Q: What does PET-OMAD-S (machine-learned potential) give for Cs2LiBiI6 [Fm-3m, no. 225]?
A: The unit cell volume (Z = 4) is 1677 Å³.